Computed values

Cd4MgSe5 in R3m, 300 K by r2SCAN+rVV10 => median free path (heat carriers) 83 nm, median speed (heat carriers) 1.8 km/s, median lifetime (heat carriers) 43 ps
AlCd2SbSe2 in P3m1 by r2SCAN+rVV10 => computed band gap 0.7 eV
Ag4AsSe5 in I4 by r2SCAN => volume 21 Å³ per atom
SSe2Y2 in Immm by r2SCAN+rVV10 => field gradient Vzz (Y) 2.19 ×10²¹ V/m², field gradient's asymmetry (Y) 0.18, field gradient Vzz (Se) -2.46 ×10²¹ V/m², field gradient's asymmetry (Se) 0.89, field gradient Vzz (S) -3.15 ×10²¹ V/m², field gradient's asymmetry (S) 0.65
Nb2OTe2 in I4/mmm by r2SCAN+rVV10 => net moment 0.0 μB per atom
N2P3Th4 in C2/m by r2SCAN => mean Bader charge (Th) 2.16 e, mean Bader charge (P) -1.73 e, mean Bader charge (N) -1.73 e
As8Ga2Mn6Na3V in P-3m1, double counting: fixed, bands: r2scan, kelvin: 600 by r2SCAN+DMFT at 600 K with a fixed double counting, paramagnetic, with an assumed rate for phonons => resistivity at 600 K by DMFT 795 μΩ cm, paramagnet's Seebeck coefficient at 600 K by DMFT 18 μV/K
BaCaMgP2 in Cmc2_1, conduction electrons by r2SCAN with spin–orbit coupling => highest power factor over relaxation time (300 K) 4.6 ×10¹⁰ W/(m K² s), highest power factor over relaxation time (600 K) 15 ×10¹⁰ W/(m K² s), highest power factor over relaxation time (900 K) 30 ×10¹⁰ W/(m K² s)